{"formula": "cubic Li2AgSn", "sg": "Fm-3m, cubic", "xc": "DFT (PBEsol)", "unit-cell volume [Å³]": 266.1, "number of atoms in the cell": 16}